Within r2SCAN meta-GGA, Sc₂AuZn₂ intermetallic (I4mm, tetragonal) is found to have a cell volume of 178.4 Å³ and a number of atoms in the cell of 10.

GdNi4As12 (Im-3) was studied in PBE+U, where its unit cell volume (34 atoms) equals 614.0 Å³ and its volume per atom equals 18.06 Å³.

Within rev-vdW-DF2, silicon tetrabromide (P2₁/c, monoclinic) is found to have a volume of the conventional unit cell (Z = 4) of 654.3 Å³.

PbMg2S3 (P3m1) was studied in r2SCAN meta-GGA, where its unit cell volume (Z = 1) equals 156.9 Å³.

Cs2MnFeS4 (Imm2) was studied in DFT (PBE) (remark: not the ground state), where its unit cell volume (16 atoms) equals 476.7 Å³.

Within r2SCAN+rVV10, silver cobalt gallium selenide (AgCo₂GaSe₄) (Pmn2₁, orthorhombic) is found to have a unit cell volume (Z = 2) of 362.1 Å³.

TiVIr₆ intermetallic (P6̄m2, hexagonal) was studied in r2SCAN+D3(BJ), where its unit cell volume equals 111.0 Å³ and its number of formula units Z equals 1.

Within MACE-MPA-0 (machine-learned potential), Ti2TaVGe2 (Immm) is found to have a cell volume V of 192.8 Å³, a number of formula units Z of 2 and a volume per atom of 16.07 Å³.

Within DFT (PBEsol), Nb₈Co intermetallic (I4/mmm, tetragonal) is found to have a unit-cell volume of 299.9 Å³, a number of formula units Z of 2 and a volume per atom of 16.66 Å³.

Within r2SCAN+SOC, tantalum titanium nitride (TaTi₂N₃) (P31m, trigonal) is found to have a unit cell volume of 149.1 Å³ and a number of atoms in the cell of 12.

lead cadmium telluride (Pb₅CdTe₆) (C2/m, monoclinic) was studied in r2SCAN+rVV10, where its volume of the unit cell (Z = 2) equals 793.0 Å³.

Rb2KCu3Bi2 (R-3m) was studied in DFT (PBEsol), where its unit cell volume (hexagonal axes, Z = 3) equals 729.9 Å³.

Within HSE06 hybrid DFT, stannite-type CoCu₂S₄Si (remark: not the ground state) is found to have a unit cell volume of 290.1 Å³ and a number of atoms in the cell of 16.

Within HSE06 hybrid DFT, ilmenite-type magnesium metastannate (R3̄, rhombohedral) is found to have a cell volume V (hexagonal axes, 30 atoms) of 337.5 Å³.

antimony pentoxide (Cc, monoclinic) was studied in DFT (PBEsol), where its volume of the unit cell (28 atoms) equals 468.2 Å³ and its volume per atom equals 16.72 Å³.

Within r2SCAN meta-GGA, zirconium gallium oxide (Zr₃GaO) (Cmcm, orthorhombic) is found to have a unit cell volume of 339.0 Å³, a number of atoms in the cell of 20 and a volume per atom of 16.95 Å³.

barium strontium gold phosphide (BaSrAu₂P₂) (Imm2, orthorhombic) was studied in PET-OMat-S (machine-learned potential), where its volume of the conventional unit cell equals 602.4 Å³ and its number of formula units Z equals 4.

Within r2SCAN meta-GGA, calcium carbide-II is found to have a unit cell volume (12 atoms) of 192.9 Å³ and a volume per atom of 16.07 Å³.

Within MACE-MPA-0 (machine-learned potential), zirconium aluminum selenide (ZrAlSe) (P4/nmm, tetragonal) is found to have a volume of the unit cell (Z = 2) of 119.0 Å³ and a volume per atom of 19.84 Å³.

AlGeSe (P3̄m1, trigonal) was studied in r2SCAN+rVV10, where its unit-cell volume (6 atoms) equals 144.9 Å³.

Within EAM (force field), Ni₂Al intermetallic (Cmc2₁, orthorhombic) is found to have a unit cell volume (Z = 4) of 139.7 Å³.

Nowotny–Juza lithium zinc phosphide was studied in PET-OMat-S+D3(BJ) (machine-learned potential), where its unit cell volume equals 179.4 Å³ and its number of formula units Z equals 4.

Fe₃Ga₃HfIr₃Ti₂ (Imm2, orthorhombic) was studied in HSE06 hybrid DFT, where its unit cell volume equals 327.6 Å³, its number of formula units Z equals 2 and its volume per atom equals 13.65 Å³.

Within r2SCAN meta-GGA, Ba₂Cu₃Zn intermetallic (Fmmm, orthorhombic) is found to have a unit cell volume (48 atoms) of 1224 Å³.